Simulation summary

We ran DFT-r2SCAN on Ag3Ga2Al6 (R-3m) and found that its energy above the ground-state hull is 48 meV/atom, its crystal binding energy relative to isolated atoms is 3.23 eV atom⁻¹, its DOS at E_F is 0.35 per eV per atom, its unenhanced Sommerfeld coefficient γ is 9.0 mJ/(mol K²) and its density is 5.74 g/cm³.
When MgPd3Sb2 (C2/m) is calculated with DFT-r2SCAN, the energy above the ground-state hull is 95 meV/atom, the crystal binding energy relative to isolated atoms is 3.65 eV atom⁻¹, the DOS at E_F is 0.37 per eV per atom, the unenhanced Sommerfeld coefficient γ is 5.28 mJ/(mol K²), the density is 8.47 g/cm³ and the ΔE_f with SOC is -0.457 eV atom⁻¹.
We ran DFT-r2SCAN on BaCaAu (Pbca) and found that its energy above the ground-state hull is 11 meV/atom, its crystal binding energy relative to isolated atoms is 3.11 eV atom⁻¹, its DOS at E_F is 0.80 per eV per atom, its unenhanced Sommerfeld coefficient γ is 5.70 mJ/(mol K²), its density is 5.73 g/cm³ and its ΔE_f with SOC is -0.609 eV atom⁻¹.
We ran DFT-r2SCAN on CrRh6Ga (P4/mmm) and found that its energy above the ground-state hull is 24 meV/atom, its crystal binding energy relative to isolated atoms is 5.11 eV atom⁻¹, its DOS at E_F is 0.83 per eV per atom, its unenhanced Sommerfeld coefficient γ is 15.68 mJ/(mol K²) and its density is 11.28 g/cm³.
When Sr2MgPt3Sn4 (P-4m2) is calculated with DFT-r2SCAN, the energy above the ground-state hull is 56 meV/atom, the crystal binding energy relative to isolated atoms is 4.31 eV atom⁻¹, the DOS at E_F is 0.44 per eV per atom, the unenhanced Sommerfeld coefficient γ is 10.4 mJ/(mol K²), the density is 8.79 g/cm³ and the ΔE_f with SOC is -0.753 eV atom⁻¹.
When MgPdZn2 (I4/mmm) is calculated with DFT-r2SCAN, the energy above the ground-state hull is 19 meV/atom, the crystal binding energy relative to isolated atoms is 2.62 eV atom⁻¹, the DOS at E_F is 0.20 per eV per atom, the unenhanced Sommerfeld coefficient γ is 1.92 mJ/(mol K²) and the density is 7.35 g/cm³.
We ran DFT-r2SCAN on NiAuAl4 (P4/mmm) and found that its energy above the ground-state hull is 34 meV/atom, its crystal binding energy relative to isolated atoms is 4.22 eV atom⁻¹, its DOS at E_F is 0.34 per eV per atom, its unenhanced Sommerfeld coefficient γ is 4.86 mJ/(mol K²), its density is 6.09 g/cm³ and its ΔE_f with SOC is -0.498 eV atom⁻¹.
We ran DFT-r2SCAN on Mn4Co8Ga3Si (R-3m) and found that its energy above the ground-state hull is 1 meV/atom, its crystal binding energy relative to isolated atoms is 4.29 eV atom⁻¹, its DOS at E_F is 0.50 per eV per atom, its unenhanced Sommerfeld coefficient γ is 18.9 mJ/(mol K²) and its density is 8.55 g/cm³.
We ran DFT-r2SCAN on UCr6P4 (Pmmn) and found that its energy above the ground-state hull is 23 meV/atom, its crystal binding energy relative to isolated atoms is 4.18 eV atom⁻¹, its DOS at E_F is 0.48 per eV per atom, its unenhanced Sommerfeld coefficient γ is 12.5 mJ/(mol K²), its density is 7.22 g/cm³ and its ΔE_f with SOC is -0.555 eV atom⁻¹.
We ran DFT-r2SCAN on Zr3Ir2PdAl3 (P-62m) and found that its energy above the ground-state hull is 10 meV/atom, its crystal binding energy relative to isolated atoms is 6.09 eV atom⁻¹, its DOS at E_F is 0.41 per eV per atom, its unenhanced Sommerfeld coefficient γ is 8.82 mJ/(mol K²), its density is 8.96 g/cm³ and its ΔE_f with SOC is -0.957 eV atom⁻¹.
When HfPd2Au (P4/mmm) is calculated with DFT-r2SCAN, the energy above the ground-state hull is 88 meV/atom, the crystal binding energy relative to isolated atoms is 5.17 eV atom⁻¹, the DOS at E_F is 0.31 per eV per atom, the unenhanced Sommerfeld coefficient γ is 2.92 mJ/(mol K²), the density is 14.41 g/cm³ and the ΔE_f with SOC is -0.680 eV atom⁻¹.
We ran DFT-r2SCAN on Sc7Ga2Te2 (Imm2) and found that its energy above the ground-state hull is 18 meV/atom, its crystal binding energy relative to isolated atoms is 4.29 eV atom⁻¹, its DOS at E_F is 0.58 per eV per atom, its unenhanced Sommerfeld coefficient γ is 15.1 mJ/(mol K²), its density is 4.70 g/cm³ and its ΔE_f with SOC is -0.793 eV atom⁻¹.
We ran DFT-r2SCAN on Cu12ZnGa3 (P4/mmm) and found that its energy above the ground-state hull is 7 meV/atom, its crystal binding energy relative to isolated atoms is 3.64 eV atom⁻¹, its DOS at E_F is 0.31 per eV per atom, its unenhanced Sommerfeld coefficient γ is 11.5 mJ/(mol K²) and its density is 8.91 g/cm³.
When CaRu2Ge2 (I4/mmm) is calculated with DFT-r2SCAN, the energy above the ground-state hull is 0.0 meV/atom, the crystal binding energy relative to isolated atoms is 5.05 eV atom⁻¹, the DOS at E_F is 0.38 per eV per atom, the unenhanced Sommerfeld coefficient γ is 4.45 mJ/(mol K²) and the density is 7.13 g/cm³.
We ran r2SCAN+rVV10 on Zr2TeSe2 (Immm) and found that its energy above the ground-state hull is 99 meV/atom, its crystal binding energy relative to isolated atoms is 5.31 eV atom⁻¹, its DOS at E_F is 0.50 per eV per atom, its unenhanced Sommerfeld coefficient γ is 5.90 mJ/(mol K²), its density is 6.26 g/cm³ and its ΔE_f with SOC is -1.335 eV atom⁻¹.
When V3WCr2 (P4/mmm) is calculated with DFT-r2SCAN, the energy above the ground-state hull is 42 meV/atom, the crystal binding energy relative to isolated atoms is 4.82 eV atom⁻¹, the DOS at E_F is 0.82 per eV per atom, the unenhanced Sommerfeld coefficient γ is 11.64 mJ/(mol K²), the density is 9.14 g/cm³ and the ΔE_f with SOC is 0.012 eV atom⁻¹.
When HfTa2Si (Cmcm) is calculated with DFT-r2SCAN, the energy above the ground-state hull is 55 meV/atom, the crystal binding energy relative to isolated atoms is 7.24 eV atom⁻¹, the DOS at E_F is 0.54 per eV per atom, the unenhanced Sommerfeld coefficient γ is 5.12 mJ/(mol K²), the density is 13.21 g/cm³ and the ΔE_f with SOC is -0.512 eV atom⁻¹.
We ran DFT-r2SCAN on Cu2MnCr3Se8 (R-3m) and found that its energy above the ground-state hull is 0.0 meV/atom, its crystal binding energy relative to isolated atoms is 3.68 eV atom⁻¹, its DOS at E_F is 0.30 per eV per atom, its unenhanced Sommerfeld coefficient γ is 9.8 mJ/(mol K²) and its density is 5.75 g/cm³.
We ran DFT-r2SCAN on CrNi5Pd2 (I4/mmm) and found that its energy above the ground-state hull is 114 meV/atom, its crystal binding energy relative to isolated atoms is 4.32 eV atom⁻¹, its DOS at E_F is 1.02 per eV per atom, its unenhanced Sommerfeld coefficient γ is 19.20 mJ/(mol K²) and its density is 9.69 g/cm³.
When SrPdAgGe2 (I-4m2) is calculated with DFT-r2SCAN, the energy above the ground-state hull is 31 meV/atom, the crystal binding energy relative to isolated atoms is 3.82 eV atom⁻¹, the DOS at E_F is 0.43 per eV per atom, the unenhanced Sommerfeld coefficient γ is 5.10 mJ/(mol K²) and the density is 7.22 g/cm³.
We ran DFT-r2SCAN on La2Pt4AgAs3 (P-4m2) and found that its energy above the ground-state hull is 127 meV/atom, its crystal binding energy relative to isolated atoms is 5.11 eV atom⁻¹, its DOS at E_F is 0.49 per eV per atom, its unenhanced Sommerfeld coefficient γ is 11.5 mJ/(mol K²), its density is 11.52 g/cm³ and its ΔE_f with SOC is -0.878 eV atom⁻¹.
When CaLaCo4B4 (P4/mmm) is calculated with DFT-r2SCAN, the energy above the ground-state hull is 3 meV/atom, the crystal binding energy relative to isolated atoms is 5.36 eV atom⁻¹, the DOS at E_F is 0.35 per eV per atom, the unenhanced Sommerfeld coefficient γ is 8.2 mJ/(mol K²) and the density is 5.95 g/cm³.
We ran DFT-r2SCAN on MgPd8In2 (C2/m) and found that its energy above the ground-state hull is 46 meV/atom, its crystal binding energy relative to isolated atoms is 4.05 eV atom⁻¹, its DOS at E_F is 0.35 per eV per atom, its unenhanced Sommerfeld coefficient γ is 9.0 mJ/(mol K²) and its density is 10.49 g/cm³.
We ran DFT-r2SCAN on YPdAl4Ge2 (R-3m) and found that its energy above the ground-state hull is 0.0 meV/atom, its crystal binding energy relative to isolated atoms is 4.40 eV atom⁻¹, its DOS at E_F is 0.19 per eV per atom, its unenhanced Sommerfeld coefficient γ is 3.52 mJ/(mol K²) and its density is 4.80 g/cm³.
We ran DFT-r2SCAN on Na3CmF8 (I4/mmm) and found that its energy above the ground-state hull is 0.0 meV/atom, its crystal binding energy relative to isolated atoms is 4.16 eV atom⁻¹, its DOS at E_F is 0.43 per eV per atom, its unenhanced Sommerfeld coefficient γ is 1.21 ×10⁻⁴ k_B/K per atom, its density is 4.99 g/cm³ and its M_tot is 5 μB per formula unit.
We ran DFT-r2SCAN on CeNi2Si2 (I4/mmm) and found that its energy above the ground-state hull is 15 meV/atom, its crystal binding energy relative to isolated atoms is 5.33 eV atom⁻¹, its DOS at E_F is 0.74 per eV per atom, its unenhanced Sommerfeld coefficient γ is 8.80 mJ/(mol K²) and its density is 6.78 g/cm³. As measured, it has a Sommerfeld coefficient of 33 mJ/(mol K²).
We ran DFT-r2SCAN on Pd2Te (I4/mmm) and found that its energy above the ground-state hull is 106 meV/atom, its crystal binding energy relative to isolated atoms is 3.73 eV atom⁻¹, its DOS at E_F is 0.48 per eV per atom, its unenhanced Sommerfeld coefficient γ is 3.36 mJ/(mol K²), its density is 10.54 g/cm³ and its ΔE_f with SOC is -0.225 eV atom⁻¹.
When ZrCo2Al5 (I4/mmm) is calculated with DFT-r2SCAN, the energy above the ground-state hull is 14 meV/atom, the crystal binding energy relative to isolated atoms is 4.66 eV atom⁻¹, the DOS at E_F is 0.40 per eV per atom, the unenhanced Sommerfeld coefficient γ is 7.44 mJ/(mol K²) and the density is 4.99 g/cm³.
We ran DFT-r2SCAN on Ti4Ta2Al3C3 (C2/c) and found that its energy above the ground-state hull is 0.0 meV/atom, its crystal binding energy relative to isolated atoms is 6.44 eV atom⁻¹, its DOS at E_F is 0.35 per eV per atom, its unenhanced Sommerfeld coefficient γ is 9.7 mJ/(mol K²), its density is 6.65 g/cm³ and its ΔE_f with SOC is -0.755 eV atom⁻¹.
We ran r2SCAN+U on Sr3AgFe2O8 (Pmm2) and found that its energy above the ground-state hull is 24 meV/atom, its DOS at E_F is 0.11 per eV per atom, its unenhanced Sommerfeld coefficient γ is 3.6 mJ/(mol K²) and its density is 5.66 g/cm³.
We ran DFT-r2SCAN on Sr2MgRh3Zn4 (P-4m2) and found that its energy above the ground-state hull is 81 meV/atom, its crystal binding energy relative to isolated atoms is 3.10 eV atom⁻¹, its DOS at E_F is 0.41 per eV per atom, its unenhanced Sommerfeld coefficient γ is 9.6 mJ/(mol K²) and its density is 6.55 g/cm³.
We ran DFT-r2SCAN on Zr4AuGaC2 (P-6m2) and found that its energy above the ground-state hull is 59 meV/atom, its crystal binding energy relative to isolated atoms is 6.32 eV atom⁻¹, its DOS at E_F is 0.63 per eV per atom, its unenhanced Sommerfeld coefficient γ is 11.92 mJ/(mol K²), its density is 8.01 g/cm³ and its ΔE_f with SOC is -0.800 eV atom⁻¹.